Calculated properties

Calculations on Al2 C1 Te1 [Pna21, #33] with r²SCAN yield a volume of the unit cell (16 atoms) of 298.7 Å³ and a volume per atom of 18.67 Å³. With PBE, we obtain for MgAl2As2 [R-3m] a conventional cell volume (hexagonal axes) of 328.7 Å³, a number of atoms in the cell of 15 and a volume per atom of 21.92 Å³. With r²SCAN, we obtain for Al1 Mg2 S8 Sc3 [R-3m, #166] a cell volume (hexagonal axes) of 881.2 Å³ and a number of formula units Z of 3. Calculations on C4 Hf5 P1 [Immm, #71] with r²SCAN yield a conventional cell volume of 271.5 Å³ and a number of atoms in the cell of 20. With r²SCAN, we obtain for Ge1 In1 Sr4 [C2/c, #15] a volume of the conventional unit cell of 935.0 Å³, a number of formula units Z of 4 and a volume per atom of 38.96 Å³. With r2SCAN+U, we obtain for Ni1 O6 Sr2 Ti1 [Fm-3m, #225] a unit cell volume of 446.8 Å³ and a number of formula units Z of 4. With LDA, we obtain for Al1 Ga1 N3 Sc1 [I4mm, #107] a unit-cell volume of 114.4 Å³ and a number of formula units Z of 2. With PBE, we obtain for Ba1 Ni1 Sn1 Te4 [I-4, #82] a volume of the unit cell of 448.0 Å³ and a number of formula units Z of 2. With PBEsol, we obtain for Hg1 Te2 Zn1 [P63mc, #186] a unit cell volume of 249.5 Å³ and a number of formula units Z of 2. Calculations on La1 Mg9 Rh3 [C2/m, #12] with r²SCAN yield a cell volume V of 516.4 Å³ and a number of formula units Z of 2. With SevenNet-l3i5 (machine-learned potential), we obtain for Ni4 Pt1 Si6 W1 [P4mm, #99] a unit cell volume (12 atoms) of 153.1 Å³. Calculations on ε-tellurium tetraiodide with PBE yield a volume of the unit cell of 4093 Å³, a number of atoms in the cell of 80 and a volume per atom of 51.16 Å³. With LDA, we obtain for Ga1 In1 Sb2 [P3m1, #156] a cell volume of 123.0 Å³ and a number of atoms in the cell of 4. With SevenNet-0 (machine-learned potential), we obtain for Hf1 O6 Pb2 Ti1 [P4/mmm, #123] a unit cell volume of 134.4 Å³, a number of formula units Z of 1 and a volume per atom of 13.44 Å³. Calculations on Pd8 S1 Si2 [C2/m, #12] with r²SCAN yield a unit cell volume of 321.6 Å³, a number of atoms in the cell of 22 and a volume per atom of 14.62 Å³. With r2SCAN+U, we obtain for calcium ferrite [Cmcm, #63] a cell volume (28 atoms) of 299.9 Å³ and a volume per atom of 10.71 Å³. Calculations on Hg1 Mg1 S4 Zn2 [I-4, #82] with HSE06 yield a unit cell volume of 351.5 Å³, a number of formula units Z of 2 and a volume per atom of 21.97 Å³. Calculations on Ba2ZrTiO6 [Fm-3m] with r²SCAN yield a cell volume V of 549.5 Å³ and a number of formula units Z of 4. With PBEsol, we obtain for c-boron phosphide a cell volume V (8 atoms) of 92.41 Å³. With MACE-MPA-0 (machine-learned potential), we obtain for hafnium diselenide [P42/nmc, #137] a volume of the unit cell of 144.3 Å³ and a number of atoms in the cell of 6. With r²SCAN, we obtain for Fe1 Ga1 Rh2 [I4/mmm, #139] a unit cell volume (8 atoms) of 107.4 Å³. With PBEsol, we obtain for Ag3 Au1 Pd4 Pt1 [Imm2, #44] a cell volume of 278.1 Å³ and a number of formula units Z of 2. Calculations on LiCaO [P4/nmm] with r²SCAN yield a cell volume of 92.52 Å³ and a number of atoms in the cell of 6. With r2SCAN+rVV10, we obtain for Cs1 F4 Ge1 Rb1 [Pnma, #62] a volume of the conventional unit cell (Z = 4) of 577.6 Å³.